Simulation summary

1. strontium lanthanum osmium bromide SrLa<sub>6</sub>OsBr<sub>12</sub> [R-3]: r2SCAN+rVV10 ΔE<sub>hull</sub> 18 meV per atom, cohesive energy 4.65 eV/atom, volumetric mass density 4.67 g/cm³, energy of formation including the spin-orbit interaction -1.958 eV/atom
2. gold rhodium oxide AuRhO<sub>2</sub> [P6<sub>3</sub>/mmc]: HSE06 hybrid DFT calculated smallest direct gap 2.55 eV, calculated band gap including spin-orbit coupling 1.63 eV, calculated SOC-corrected minimum direct gap 2.39 eV
3. CdBeTe2 [Cm], holes: r2SCAN + spin-orbit coupling thermoelectric power at 600 K and a carrier density of 1e+18 cm⁻³ 502 uV/K, thermoelectric power at 600 K and a carrier density of 1e+19 cm⁻³ 309 uV/K, thermoelectric power at 600 K and a carrier density of 1e+20 cm⁻³ 153 uV/K, thermoelectric power at 600 K and a carrier density of 1e+21 cm⁻³ 63 uV/K
4. Y3Pd12Bi [P4/mmm]: r2SCAN meta-GGA imaginary dielectric function ε<sub>2</sub> (interband only) at 3 eV 20, imaginary dielectric function ε<sub>2</sub> (interband only) at 5 eV 9.0
5. Sc<sub>0.108</sub>Y<sub>0.892</sub>N [Fm-3m], statistically disordered mixed crystal: r2SCAN meta-GGA cell volume per atom 14.3 Å3/atom
6. VCoSi on SiGe(110): r2SCAN meta-GGA areal energy density of the interface 1.36 J m-2
7. silver magnesium gallium selenide AgMgGaSe<sub>3</sub> [Cm], Mg<sub>Ga</sub> center, optimal growth conditions for forming the defect: r2SCAN+rVV10 with HSE06 band edges (remark: further charges may be stable) charge-state 0 formation energy (E<sub>F</sub> at the VB maximum) 0.43 eV, charge-state -1 formation energy (E<sub>F</sub> at the VB maximum) 0.80 eV
8. C<sub>7</sub>H<sub>4</sub>N<sub>2</sub>F<sub>2</sub> [P-1]: r2SCAN+rVV10 shear modulus G 5.2 GPa, Young's modulus (Y) 13.9 GPa, Poisson coefficient 0.33, volumetric mass density 1.64 g/cm³, bulk modulus −V(∂P/∂V) 12.7 GPa, universal anisotropic index 8.0
9. magnesium mercury zinc sulfide Mg<sub>2</sub>HgZn<sub>2</sub>S<sub>5</sub> [R3m]: AM05 cell volume per atom 21.8 Å3/atom
10. beta-Si<sub>3</sub>N<sub>4</sub> [P6<sub>3</sub>/m], v<sub>N</sub>-Mg<sub>Si</sub> associate: HSE06 hybrid DFT (remark: shallow levels aren't counted) max. stable charge state 1 e, min. stable charge state -3 e
11. strontium nickel nitride SrNiN<sub>3</sub> [C2/m]: r2SCAN shifted to the HSE06 gap calculated onset–gap separation (E<sub>onset</sub> − E<sub>gap</sub>) 0.46 eV, absorption threshold for vertical transitions at α = 10 μm⁻¹ 2.24 eV, α<sub>direct</sub> at λ = 589 nm 1.8 per μm, ideal solar conversion efficiency of a 0.5 micron thick PV cell without phonon-assisted absorption 18.1 %
12. intermetallic CoNiPt<sub>2</sub> [Pmmm]: r2SCAN meta-GGA imaginary dielectric function ε<sub>2</sub> (interband only) at 0.5 eV 62, imaginary dielectric function ε<sub>2</sub> (interband only) at 0.75 eV 51, imaginary dielectric function ε<sub>2</sub> (interband only) at 1 eV 44, imaginary dielectric function ε<sub>2</sub> (interband only) at 1.25 eV 39, imaginary dielectric function ε<sub>2</sub> (interband only) at 1.5 eV 34, imaginary dielectric function ε<sub>2</sub> (interband only) at 2 eV 27